Calculated properties

We ran PET-OMat-S (machine-learned potential) on MnCoN [Pnma] and found that its unit-cell volume is 109.0 Å³ and its number of formula units Z is 4.
When Tb(SeO$_{3}$)Br [Pnma] is calculated with r2SCAN+rVV10, the conventional cell volume (Z = 4) is 457.2 Å³.
When W$_{2}$Ta$_{2}$C$_{3}$ [C2/m] is calculated with DFT-HSE06, the cell volume V (Z = 2) is 162.9 Å³.
When SiSn [Pmma] is calculated with DFT-r2SCAN, the cell volume is 108.2 Å³ and the number of formula units Z is 2.